Formula	Space group	Case	Functional	Remark	Result
ordered AgGaTe$_{0.5}$S$_{1.5}$	C2	-	AMSET without the carriers' screening of phonons (r2SCAN's bands fitted to HSE06's, with spin-orbit coupling)	-	AMSET-calculated electron mobility μ$_e$ at 600 K 117 cm2/V·s; AMSET power factor at 600 K and optimal electron doping 4.8 μW/(cm K²); AMSET thermopower at n = 10¹⁹ cm⁻³ and T = 600 K -179 μV K⁻¹; peak dimensionless figure of merit for electron carriers at 600 K with an assumed phonon thermal conductivity κ$_{ph}$ 0.24; AMSET-calculated n-type mobility at 600 K along the axis with the second-highest mobility 114 cm2/V·s; inverse electron lifetime due to polar phonons in the impurity-free crystal at 600 K 71.2 per ps
AsB$_4$PSb$_2$	R3m	+0.5% uniaxial strain parallel to [11-20]	DFT-HSE06	-	lowest q = 0 optical phonon frequency ν$_{opt}$ (minus sign if imaginary) 83.99 1/cm
Ge$_2$InPt$_2$	C2/m	-	DFT-r2SCAN	-	occupation n_4s per Ge atom 1.4; mean energy of the filled germanium 4s states measured from the Fermi level -9.28 eV; occupation n_4p per Ge atom 2.7; mean energy of the filled germanium 4p states measured from the Fermi level -4.60 eV
Au$_4$CuMg$_2$Sn	R-3m	-	DFT-r2SCAN	-	magnitude of C$_Q$(Cu) 3.91 MHz; highest ν$_{NQR}$(Cu) 1.96 MHz; V$_{zz}$ at the Sn nucleus 5.35 ×10²¹ V/m²; (V$_{xx}$ − V$_{yy}$)/V$_{zz}$ at the Sn site 0.00
La$_3$S$_7$Ta	Cmcm	under biaxial strain of +1% in the (001) plane	DFT-r2SCAN	-	strain energy per atom 1.920 meV per atom; average in-plane stress (tensile positive) 1.328 GPa
CGe$_{11}$Si$_2$	R3m	-	DFT-PBEsol	-	ΔE$_f$ 0.2 eV/atom
hexagonal germania	-	complex of the Ge vacancy and a H interstitial defect	DFT-HSE06	v_Ge–H_i can rearrange into a lower defect; v_Ge can rearrange into a lower defect	binding energy of the complex (V$_\text{Ge}^{-}$ + H$_\text{i}^{+}$ -> (V$_\text{Ge}$-H$_\text{i}$)$^{0}$, energy cost of separating the pair) 2.94 eV; binding energy of the complex (V$_\text{Ge}^{2-}$ + H$_\text{i}^{+}$ -> (V$_\text{Ge}$-H$_\text{i}$)$^{-}$, energy cost of separating the pair) 3.25 eV
BiTe$_2$	C2/m	valence-band holes	r2SCAN + SOC	The undoped crystal's own electrons and holes change the coefficient by 10 μV/K or more up to 10¹⁹ per cm³ at 300 K, up to 10¹⁹ at 600 K and up to 10²⁰ at 900 K, and the second set's often at heavier doping and lower temperature too. Those values hang on the gap, and on giving electrons and holes the same relaxation time. r2SCAN usually makes a gap too narrow. HSE06 gives these bands a gap of 0.15 eV	S (600 K, doping 1e+18 cm⁻³) 4 μV K⁻¹; S (600 K, doping 1e+19 cm⁻³) 101 μV K⁻¹; S (600 K, doping 1e+20 cm⁻³) 172 μV K⁻¹; S (600 K, doping 1e+21 cm⁻³) 71 μV K⁻¹